Q: What does r2SCAN+U give for orthorhombic NpFeY2O8 [Cmmm, no. 65]?
A: The electron DOS effective mass is 24 mₑ, the effective DOS N_c (T = 300 K) is 2.9e+21 cm⁻³, the energy difference from the first conduction band to the next with the same spin is 0.04 eV, the hole mass is 3.1 mₑ, the hole DOS effective mass is 3.7 mₑ and the valence band effective density of states N_v at 300 K is 1.8e+20 cm⁻³.

Q: What does r2SCAN give for orthorhombic MnBaO2Se [Cmcm, no. 63]?
A: The mean atomic volume is 20.7 A^3/atom.

Q: What does HSE06+D3(BJ) give for neutral interstitial La in orthorhombic La2Te5 [Cmcm, no. 63] (supercell size: 28 atoms) (remark: doubtful: the cell, or its vacuum, may be too small for this result)?
A: The density of electronic states g(E) within roughly 0.4 eV on either side of the Fermi level is 0.210 states/eV per atom.

Q: What does r2SCAN give for orthorhombic Cr3GeC [Cmcm, no. 63]?
A: The largest on-site spin moment (sphere-integrated) is 1.99 Bohr magnetons.

Q: What does BLYP give for HfCuIr2Co2Al2 [P-4m2] (+3% biaxial strain in the (001) plane, other dimensions held)?
A: The density of electronic states g(E) within roughly 0.2 eV on either side of the Fermi level is 0.407 states/eV per atom.

Q: What does r2SCAN give for a hole trapped by its own lattice distortion in orthorhombic BiSrO2Br [Cmcm, no. 63]?
A: The polaron self-trapping energy is 0.29 eV, the E_t − E_v is 0.83 eV and the structural distortion energy ΔE_dist is 0.54 eV.

Q: What does r2SCAN give for orthorhombic Pd8Mg2As [Immm, no. 71]?
A: The ⟨ε_2^inter⟩ (800–2500 nm) is 41.

Task: estimate the r2SCAN with HSE06 band edges result for H at an interstitial site in monoclinic ZnCu2SiTeS3 [Cm, no. 8] (in the growth environment that most promotes this defect).
Answer: E_form at the VBM (q = +1) 1.18 eV and E_form at the VBM (q = -1) 2.34 eV

Task: estimate the r2SCAN+U result for BiCoF6 [P-1].
Answer: mean Bader charge on bismuth atoms 2.33 e, mean Bader charge on cobalt atoms 2.02 e and mean Bader charge on fluorine atoms -0.72 e

Q: What does r2SCAN give for orthorhombic Co4Pt3Fe4Mn [Pmmm, no. 47]?
A: The ρ_calc is 11.82 g cm⁻³, the mean distance to the closest neighbouring atom is 2.550 angstrom, the a is 3.543 angstrom, the unit-cell edge length b is 3.864 angstrom, the c-axis length is 11.28 angstrom and the Co-site bond length averaged over the 12 nearest neighbours is 2.625 angstrom.

Q: What does r2SCAN give for tetragonal GaZn4Rh5 [P4/mmm, no. 123]?
A: The volume-normalized absorption cross section of a small nanosphere in water (400–700 nm) is 19 μm²/μm³ and the volume-normalized absorption cross section of a small nanosphere in water (700–1350 nm) is 7.9 μm²/μm³.

Q: What does r2SCAN+rVV10 give for C18H9N5 [P-1]?
A: The C 2p orbital occupancy per atom is 2.6, the barycentre of the filled part of the C 2p band referenced to the valence band edge E_v is -5.08 eV, the H 1s orbital occupancy per atom is 0.6, the barycentre of the filled part of the H 1s band referenced to the valence band edge E_v is -6.28 eV, the N 2p orbital occupancy per atom is 3.6 and the barycentre of the filled part of the N 2p band referenced to the valence band edge E_v is -3.99 eV.

Q: What does r2SCAN give for monoclinic SrSO4 (strontium sulphate) [P21/c, no. 14]?
A: The one-dimensional r.m.s. amplitude of vibration of strontium atoms at 298 K is 0.090 angstrom, the one-dimensional r.m.s. amplitude of vibration of sulfur atoms at 298 K is 0.081 angstrom and the one-dimensional r.m.s. amplitude of vibration of oxygen atoms at 298 K is 0.112 angstrom.

Task: estimate the MACE-MPA-0 (machine-learned potential) result for tetragonal Mo2TiTa3 [P4/mmm, no. 123].
Answer: B_0 200 GPa

Task: estimate the r2SCAN result for Ag2Cd3(P2O7)2 [P-1].
Answer: m_h* at 4° from [01−1] 2.0 mₑ and m_h* at 8° from [011] 17 mₑ

Task: estimate the r2SCAN result for cubic FeMnTi2 [Fm-3m, no. 225].
Answer: ε″ (interband, 0.5 eV) 41, ε″ (interband, 0.75 eV) 28, ε″ (interband, 1 eV) 17, ε″ (interband, 1.25 eV) 14, ε″ (interband, 1.5 eV) 16 and ε″ (interband, 2 eV) 15